SG4 predicts that GePdSiZr in Pmn21, no. 31 has a volume of the conventional unit cell (8 atoms) of 128.8 Å³ and a volume per atom of 16.10 Å³.